DFT results

crystal  space group  theory  result
C26H28CoN4O12  P-1  r2SCAN+rVV10  saturation magnetization 0.052 T
RbPbMn2Br8  P-3  r2SCAN+U+rVV10  saturation magnetization 0.27 T; spin polarisation at the Fermi level 100 %
Y3Ni7Pd2  R-3m  r²SCAN  saturation magnetization 0.094 T; spin polarisation at the Fermi level -36 %
NH4CuPO4·H2O  P21/c  r2SCAN+rVV10  saturation magnetization 0.050 T
CoMnSeO6  C2/c  r2SCAN+U  saturation magnetization 0.54 T
Mg30NiCoO32  P4/mmm  r2SCAN+U  saturation magnetization 0.020 T
TaFeNiRh  Pmmm  r²SCAN  saturation magnetization 0.41 T; spin polarisation at the Fermi level -88 %
TiTaMnCo  F-43m  r²SCAN  saturation magnetization 0.23 T; spin polarisation at the Fermi level 68 %
BaSc(BO3)2  C2/c  r²SCAN  saturation magnetization 0.087 T
K4Pu3SbTe8  R-3m  r2SCAN+rVV10  saturation magnetization 0.30 T
K3Mg2VF9  P-3m1  r2SCAN+U  saturation magnetization 0.18 T
Ti4Ir7Sn6  Im-3m  r²SCAN  saturation magnetization 0.039 T; spin polarisation at the Fermi level 76 %